Crystal, Symmetry, Case, Functional, Remark, Result, expt.
potassium orthotungstate (K₂WO₄), "Fd3̄m, no. 227", -, r²SCAN, -, density 4.41 g/cm³; energy above competing phases 30 meV/atom; cohesive energy 5.33 eV/atom, "K2WO4 (monoclinic, C2/m): density 4.208 g/cm³"
SrPdTl₂, "Cmcm, no. 63", -, r²SCAN, -, density 9.69 g/cm³; energy above competing phases -26 meV/atom; cohesive energy 3.00 eV/atom; states at Fermi level 0.49 per eV per atom, -
rock-salt columbium carbide, -, +2.4% strain applied along the [110] axis, r²SCAN, -, "density of states within about 0.2 eV of the Fermi level 0.363 states/eV per atom; mean Fermi velocity 8.216 10⁵ m/s; Drude plasma energy (mean over directions) 7.576 eV; resistivity times mean free path, ρλ (mean over directions) 7.218 10⁻¹⁶ Ω m²; energy relative to the unstrained cell 9.765 meV/atom; uniaxial stress, positive in tension 11.46 GPa", -
Nd₄CdS₅F₄, "P4/nmm, no. 129", -, r²SCAN, -, energy of formation -2.90 eV per atom, -
Hf₄InC₂S, "P6̄m2, no. 187", -, "phonons alone in r2SCAN, at 300 K", -, mean free path of electrons at 300 K in r2SCAN 20.1 nm, -
TiWO2(PO4)2, Pc, -, r2SCAN+rVV10, -, density 4.05 g/cm³; energy above competing phases 7 meV/atom; cohesive energy 6.10 eV/atom, -
K3TiCl2F4, Pmna, -, r2SCAN+U, -, largest atomic moment 0.68 μB; magnetisation 0.00 T; lead of parallel spins over the best other order -10.8 meV per magnetic atom, -
NbRuPtIr, "P4mm, no. 99", -, GGA-PBEsol, -, density 16.16 g/cm³; mean distance to the nearest neighbour 2.664 Å; lattice constant a 2.731 Å; lattice constant c 8.008 Å; mean distance from the Ir site to its 12 nearest neighbours 2.727 Å, -
Ti₂Pt₂GeSi, "P4̄m2, no. 115", -, PET-OMAD-S (machine-learned potential), without LO-TO splitting, top optical phonon 342 cm⁻¹, -
TaIrSi, Pnma, no spin, GGA-PBE, -, shear modulus 126 GPa; Young's modulus 325 GPa, -
Y₆TeO₁₂, "R3̄, no. 148", -, r²SCAN, -, density 5.49 g/cm³; energy above competing phases -42 meV/atom; cohesive energy 6.62 eV/atom, -
BaIr2Ge2, I4/mmm, -, r²SCAN, -, density 10.38 g/cm³; cohesive energy 5.50 eV/atom; states at Fermi level 0.20 per eV per atom, -
Ca₂Mg₃Hg₃Sb, "P6₃/mcm, no. 193", -, r²SCAN, -, density 6.05 g/cm³; cohesive energy 1.81 eV/atom; states at Fermi level 0.531 per eV per atom, -
terbium orthoniobate (TbNbO₄), "C2/c, no. 15", -, r²SCAN, -, bulk modulus 152 GPa, -
TiW, Cmmm, -3% biaxial strain in the (001) plane, EAM (force field), -, "energy relative to the unstrained cell 39.02 meV/atom; mean in-plane stress, positive in tension -13.17 GPa", -
Nb2Mo, P-3m1, -, GGA-PBEsol, -, volume 16.6 Å³ per atom, -
antifluorite dirubidium sulfide, "Fm3̄m, no. 225", -, HSE, -, theoretical band gap 2.97 eV, -
Li2CuBN2, C2/m, -, r2SCAN+rVV10, -, theoretical band gap 1.98 eV, -
monoclinic LiFe(SO₄)₂, -, -, r²SCAN, -, net moment 0.00 μB per atom, -
Cs₂ThI₆, "P3̄m1, no. 164", -, r2SCAN+rVV10, -, density 4.98 g/cm³; energy above competing phases 5 meV/atom; cohesive energy 3.48 eV/atom, -
Cd3Hg2S2Te3, Cm, -1.5% biaxial strain in the (001) plane, HSE, doubtful: it includes the strain energy of another functional's geometry, energy relative to the unstrained cell 10.47 meV/atom, -
LiAcSbH, "P3m1, no. 156", -, HSE, -, theoretical least direct gap 1.91 eV; density 7.08 g/cm³, -
ordered Sn₀.₂₅Si₀.₇₅, "P3m1, no. 156", -, PBE0, -, theoretical band gap 1.26 eV, -
LuAsO₃, "R3̄c, no. 167", -, SevenNet-l3i5 (machine-learned potential), -, lowest optical phonon at the zone centre (negative if imaginary) -240.5 cm⁻¹, -
NbVO₅, "P4, no. 75", -, r²SCAN, -, least principal strain coefficient in a field along the polar axis -3.7 pC/N; largest piezoelectric shear coefficient 19.5 pC/N; largest coupling of a shear thickness vibration 8.6 %, -
Ta₂N₃, "P4̄m2, no. 115", -, "phonons alone in r2SCAN, at 300 K", -, mean free path of electrons at 300 K in r2SCAN 3.4 nm, -
cesium trichlorovanadate(II) (CsVCl₃), "P6₃/mmc, no. 194", -, r2SCAN+rVV10, -, density 3.64 g/cm³; cohesive energy 4.03 eV/atom, -
Cs₂Li₂ZrPo₄, "C2/m, no. 12", -, HSE, -, theoretical band gap 0.74 eV, -
ordered Ga₀.₅Al₀.₅N, "Pm, no. 6", "substitutional O impurity at the N site (ON) (site 6 of 6), 1 out of 12", GGA-PBEsol, -, lattice constant a 5.097 Å; lattice constant b 2.942 Å; lattice constant c 7.244 Å; mean distance from the doped site to its 6 nearest neighbours 2.151 Å; change in volume per atom 2.259 %, -
carborundum (SiC), "C2, no. 5", "substitutional As impurity at the C site (AsC) (site 2 of 3), 1 out of 15", GFN1-xTB (tight binding), -, density of states within about 0.4 eV of the Fermi level 0.105 states/eV per atom, -
rock-salt RbBr, Fm-3m, start: r²SCAN, G0W0@r2SCAN, -, least direct gap by G0W0 from r2SCAN 7.41 eV; excess of the least direct gap over the band gap by G0W0 from r2SCAN 0.00 eV, band gap 7.4 eV (rocksalt)
B₄O₅F₂, "Cmc2₁, no. 36", -, r²SCAN, -, density 2.83 g/cm³; energy above competing phases -4 meV/atom; cohesive energy 6.36 eV/atom, -